First-principles data

When Ge₂RhSr (Cmcm) is calculated with DFT-r2SCAN, the formation energy is -0.70 eV per atom. When ordered Ba₀.₅Sr₀.₅Te (R3m) is calculated with DFT-PBEsol, the formation energy is -1.70 eV per atom. When Hf4InC2Te (P-6m2) is calculated with DFT-r2SCAN, the formation energy is -0.85 eV per atom. When Ga2SeS (P2/m) is calculated with r2SCAN+D3(BJ), the formation energy is -0.75 eV per atom. When In₃PdRh₂ (P4/mmm) is calculated with DFT-r2SCAN, the formation energy is -0.53 eV per atom. We ran SOGGA on BaS₃Ti (P4mm) (remark: doubtful) and found that its formation energy is -1.69 eV per atom. We ran r2SCAN+rVV10 on (C6H10N2)Cl2 (P-1) and found that its formation energy is -0.31 eV per atom. We ran N12 on Au₆BaSr₂ (P6/mmm) (remark: doubtful: it includes the strain energy of another functional's geometry) and found that its formation energy is -0.54 eV per atom. When HfZrGe4 (C2/m) (2 + 2 superlattice) is calculated with DFT-r2SCAN, the formation energy is -0.56 eV per atom. We ran DFT-r2SCAN on Cu₉Mg₂Y (P6₃/mmc) and found that its formation energy is -0.17 eV per atom. We ran DFT-r2SCAN on Ga₃Ir₄Mg (R3̄m) and found that its formation energy is -0.53 eV per atom. We ran DFT-r2SCAN on Li2Sn(OH)6·2H2O (P21/c) and found that its formation energy is -1.36 eV per atom.